1. TiRhSn (F-43m, cubic): DFT-r2SCAN maximum atomic magnetic moment μ_max 0.65 μ_B, spontaneous magnetization 0.20 T, absolute spin polarisation at the Fermi level 83 %, energy gain of the FM state over the most stable alternative spin configuration 32 meV per magnetic atom
2. NaBa4Sb3O (I4/mcm, tetragonal): r²SCAN+rVV10 volume per atom 35 Å3/atom
3. Be2UO5 (R-3m, rhombohedral): DFT-HSE06 computed VBM–CBM gap 3.3 eV
4. K3CrF6 (R-3, rhombohedral): r²SCAN+U crystallographic density Dx 2.89 g/cc, decomposition energy ΔEd (compound minus competing phases) -40 meV/atom
5. InSnBr3 (R3c, rhombohedral): r²SCAN+rVV10 frequency of the lowest Γ-point optical mode 32 1/cm, highest zone-centre vibrational frequency including the LO shift 179 1/cm, average polar-mode frequency ⟨ω⟩ 42 1/cm
6. V2SiO6 (Fdd2): r²SCAN+U computed VBM–CBM gap 1.6 eV
7. ScRuGe (P-62m, hexagonal): DFT-r2SCAN shear elastic modulus 90 GPa, Young's modulus E 228 GPa
8. CdTe, -1% uniaxial strain parallel to [111]: PET-OMat-S+D3(BJ) (machine-learned potential) κl,avg (300 K) 4.918 W/m-K, phonon thermal conductivity κph in the plane normal to c at 300 K 4.926 W/m-K, c-axis component of the lattice thermal conductivity tensor at 300 K 4.901 W/m-K, Tr(κL)/3 at 300 K with zero isotopic mass variance 5.023 W/m-K [observed: unstrained CdTe (cubic, F-43m): thermal conductivity = 6.3 W/(m K) (300 K); unstrained CdTe (sphalerite, F-43m): thermal conductivity = 5.85 W/(m K) (300 K); unstrained CdTe (zincblende, F-43m): thermal conductivity = 0.0628 W/(cm K) (approximate)]
9. Rb3Fe4Cl12 (R-3, rhombohedral): r²SCAN+U maximum atomic magnetic moment μ_max 4.02 μ_B, spontaneous magnetization 0.00 T, energy gain of the FM state over the most stable alternative spin configuration -99 meV per magnetic atom
10. ordered WGe0.5Si0.5Te4 (Pmmm, orthorhombic): DFT-PBEsol computed VBM–CBM gap 0.0 eV
11. HfZrTaN3 (P3m1, trigonal), external pressure of 10 GPa: DFT-PBE computed VBM–CBM gap 0.0 eV
12. TaVN2 (Pmm2, orthorhombic): PBE+rVV10L density of states within about 0.2 eV of the Fermi energy 0.093 states/eV per atom